{"compound": "antifluorite disodium selenide", "method": "LAK", "unit cell volume [Å³]": 307.7, "number of formula units Z": 4}